First-principles data

hybrid DFT (HSE06) run on CaF6MgMn (#163) finished: magnitude of the largest Mn magnetic moment within atomic spheres = 4.33 μ_B
DFT (r2SCAN) run on Mn3Sn2 (#62), at T = 600 K (remark: metallic, and in good metals electrons carry most of the heat; by PBEsol, their part is 5.6 W/(m K) at 300 K; the lattice part leaves out scattering by electrons, so may be too high) finished: phonon thermal conductivity = 1.1 W/(m K), isotopically pure κ_ph = 1.1 W/(m K), lattice contribution to the thermal conductivity with 100 nm grains = 0.94 W/(m K), phonon thermal diffusivity D_ph = 0.49 mm²/s, C_V = 2.22 MJ/(m³ K), anharmonic linewidth/frequency (heat-capacity-weighted, %) = 4.6
DFT (r2SCAN) run on ReWZr (#74) finished: net magnetization = 0.0 μB per atom
DFT (r2SCAN) run on AlLa2Pd (#160) finished: lightness in the CIE L*a*b* color space = 80, redness (a*) = 5, b* value = 0.00, metric chroma C*_ab = 5
r²SCAN+rVV10 run on C15H18O4S (P-1) finished: S 3p orbital occupancy per atom = 2.8, band center ε_3p − E_VBM of occupied S states = -4.83 eV
HSE06+BSE run on magnesite (MgCO3) (R-3c), -4.5% uniaxial strain along [1-100], other dimensions held finished: E_b^exc of the direct-exciton ground state = 3.272 eV, lowest bright exciton energy = 5.673 eV, refractive index n at 589 nm with electron-hole interaction = 1.714; vs measured: unstrained MgCO3 (magnesite, R-3c): refractive index = 1.65 (at 589 nm, mean of the principal indices)
DFT (r2SCAN) run on TlNb(PO4)2 (C2/m) finished: hole mass 12° off [10−1] = 3.1 mₑ, effective hole mass parallel to b = 5.6 mₑ, hole mass 14° off [101] = 8.9 mₑ
hybrid DFT (HSE06) run on monoclinic hafnium oxide (#14), scandium-for-hafnium substitution paired with a titanium-for-hafnium substitution (ScHf–TiHf) (remark: the host may rearrange around Sc_Hf–Ti_Hf(+1)) finished: net magnetic moment of the defect with charge +1 = 2 μ_B
DFT (r2SCAN) run on NbCrN/SiGe(100) metal-semiconductor junction finished: interfacial energy = 0.69 J m⁻²
RPA+ on HSE06's orbitals run on zirconia (ZrO2), nitrogen hopping between interstitial positions, monoclinic, 3+ charge state (remark: this method missed its lab check) finished: migration energy barrier E_m within the (1 0 0) plane = 1.78 eV
r²SCAN+rVV10 run on CuIn2S2Se2 (#5) finished: G = 10.4 GPa, E-modulus = 28.7 GPa, Poisson's ratio (μ) = 0.38, ρ = 5.03 g/cm³, bulk modulus = 38.1 GPa, universal anisotropy factor A_U = 4.6
DFT (r2SCAN) run on Au5EuGa (#119) finished: resistivity × MFP, worst axis = 20.4 ×10⁻¹⁶ Ω m², current spin polarisation P = -21 %
DFT-PBEsol run on ordered TaAs0.5P0.5 (#44), Imm2 atomic arrangement with 17% mixed pairs finished: density of states within about 0.4 eV of the Fermi energy = 0.198 states/eV per atom
DFT (r2SCAN) run on CPdZr2 (#63) finished: cell volume per atom = 16 Å³/atom
DFT (r2SCAN) run on Ag2HfO6W (#148), using the Na2HfWO6 cell parameters finished: ε_s = 89
DFT (r2SCAN) run on Bi2CaP2Pt7 (#139) finished: average Bader volume of Ca = 10.6 Å3, average Bader volume of Pt = 20.8 Å3, average Bader volume of Bi = 24.2 Å3, average Bader volume of P = 14.4 Å3
G0W0+BSE run on ferroelectric lithium niobate, +1% (11-20) biaxial strain, out-of-plane dimension fixed finished: E_b^exc of the direct-exciton ground state = 0.709 eV, lowest bright exciton energy = 5.197 eV, refractive index n at 589 nm with electron-hole interaction = 2.253; vs measured: unstrained LiNbO3 (R3c): refractive index = 2.21 (at 1550 nm)
r²SCAN+rVV10 shifted to the HSE06 gap run on C12H14Br2N2PdS (#2) finished: refractive index extrapolated to infinite wavelength = 1.87, high-frequency dielectric constant ε_∞ = 3.51, refractive index at a wavelength of 589 nm = 1.93, long-wavelength Δn = 0.212, birefringence (λ = 589 nm) = 0.242, constringence = 22
hybrid DFT (HSE06) run on Cu2Al2Te3S (C2), (001) surface, ending in Te over Al, from the bulk band edges finished: surface ionization potential = 5.6 eV
DFT (r2SCAN) run on Fe5Mn2Ta (#139) finished: fractional change in magnetic moment per fractional change in volume = 0.84, bulk modulus = 147 GPa
BLYP run on calomel (mercurous chloride) finished: a = 5.065 Å, c lattice constant = 11.203 Å; vs measured: a = 4.46, c = 10.91 Å (HgCl type)
DFT (r2SCAN) run on Cu2HfZn3 (#194) finished: Cu–Zn nearest-neighbor distance = 2.46 Å, NN Zn–Zn separation = 2.62 Å, Hf–Cu nearest-neighbor distance = 2.73 Å
DFT-PBEsol run on ordered W0.125Mo0.875 (#139) finished: C33 = 512.9 GPa, C44 = 109.6 GPa, ν_VRH = 0.302, speed of sound (longitudinal, polycrystalline) = 6.301 km s⁻¹, speed of sound (shear waves, polycrystal) = 3.355 km s⁻¹, Debye temperature Θ_D from the average sound velocity = 448.8 K
HSE06 with r²SCAN's spin-orbit shift run on vertical SnO/MoSTe heterostructure of monolayers finished: computed E_g(MoSTe) = 1.49 eV, computed E_g(SnO) = 3.96 eV